First-principles data

In2MnZnF6 [Fm-3m], (110) biaxial strain, ε = +2%; hybrid DFT (HSE06); lowest q = 0 optical phonon frequency ν_opt (minus sign if imaginary): -28.73 cm^-1
rock-salt ZrC [Fm-3m], -1% uniaxial strain along [111]; SG4; lowest q = 0 optical phonon frequency ν_opt (minus sign if imaginary): 445.8 cm^-1
Mo3Pt5 [P4/mmm]; PET-OMat-S (machine-learned potential); lowest q = 0 optical phonon frequency ν_opt (minus sign if imaginary): 42.91 cm^-1
WNi7 [I4/mmm]; MACE-MPA-0 (machine-learned potential); lowest q = 0 optical phonon frequency ν_opt (minus sign if imaginary): 116.1 cm^-1
CsBeAs [C2/m]; PET-MAD-S 1.6 (machine-learned potential); lowest q = 0 optical phonon frequency ν_opt (minus sign if imaginary): 33.60 cm^-1
NaOsF6 [R-3m]; hybrid DFT (HSE06); lowest q = 0 optical phonon frequency ν_opt (minus sign if imaginary): -80.52 cm^-1
BaSr2MgSi2O8 [P-3m1]; SevenNet-l3i5 (machine-learned potential); lowest q = 0 optical phonon frequency ν_opt (minus sign if imaginary): 47.64 cm^-1
CoRuAg [I4mm]; DFT (r2SCAN); lowest q = 0 optical phonon frequency ν_opt (minus sign if imaginary): 109.9 cm^-1